First-principles data

1. Ag–Os bimetal interface: DFT (r2SCAN) interface energy 1.76 J/m2, work of separation W$_{sep}$ 2.37 J/m2
2. Au$_3$Cu/AlAs(001) interface: DFT (r2SCAN) interface energy per unit area 0.49 J/m2
3. CuAl$_2$/GaAs(110) interface: DFT (r2SCAN) interface energy per unit area 0.91 J/m2
4. Mg$_2$La/ZnO(0001) interface: DFT (r2SCAN) interface energy per unit area -7.64 J/m2